Computed values

Q: What does r2SCAN give for orthorhombic Zr2Pd3 in No. 63?
A: The energy above hull is 21 meV/atom, the cohesive energy is 5.47 eV/atom, the states at Fermi level is 0.56 per eV per atom, the unenhanced Sommerfeld coefficient is 6.65 mJ/(mol K²) and the density is 9.37 g/cm³.

Task: estimate the r2SCAN result for ScNi2Zn10 in Cmcm.
Answer: energy above hull 0.0 meV/atom, cohesive energy 2.41 eV/atom, states at Fermi level 0.40 per eV per atom, unenhanced Sommerfeld coefficient 12.2 mJ/(mol K²) and density 7.46 g/cm³

Task: estimate the r2SCAN result for tetragonal La8Sn5Bi in No. 82.
Answer: energy above hull 2 meV/atom, cohesive energy 4.54 eV/atom, states at Fermi level 0.87 per eV per atom, unenhanced Sommerfeld coefficient 28.8 mJ/(mol K²), density 6.65 g/cm³ and formation energy with spin-orbit coupling -0.965 eV/atom

Q: What does r2SCAN give for Ta2Ru in P-3m1?
A: The energy above hull is 18 meV/atom, the cohesive energy is 7.74 eV/atom, the states at Fermi level is 0.35 per eV per atom, the unenhanced Sommerfeld coefficient is 2.46 mJ/(mol K²), the density is 15.7 g/cm³ and the formation energy with spin-orbit coupling is -0.342 eV/atom.

Task: estimate the r2SCAN+rVV10 result for orthorhombic BaLa3Se4 in No. 65.
Answer: energy above hull 38 meV/atom, cohesive energy 5.48 eV/atom, states at Fermi level 0.48 per eV per atom, unenhanced Sommerfeld coefficient 9.04 mJ/(mol K²) and density 6.09 g/cm³

Q: What does r2SCAN+U+rVV10 give for triclinic Rb2TlMnCl6 in No. 2?
A: The energy above hull is 47 meV/atom, the states at Fermi level is 0.12 per eV per atom, the unenhanced Sommerfeld coefficient is 2.8 mJ/(mol K²), the density is 3.75 g/cm³ and the formation energy with spin-orbit coupling is -1.672 eV/atom.

Task: estimate the r2SCAN result for tetragonal TiAu4 in No. 87.
Answer: energy above hull 0.0 meV/atom, states at Fermi level 0.38 per eV per atom, unenhanced Sommerfeld coefficient 4.45 mJ/(mol K²), density 16.34 g/cm³ and formation energy with spin-orbit coupling -0.330 eV/atom

Q: What does r2SCAN give for orthorhombic MnPd5Pt6 in No. 71?
A: The energy above hull is 16 meV/atom, the cohesive energy is 5.00 eV/atom, the states at Fermi level is 1.44 per eV per atom, the unenhanced Sommerfeld coefficient is 40.6 mJ/(mol K²), the density is 16.18 g/cm³ and the formation energy with spin-orbit coupling is -0.182 eV/atom.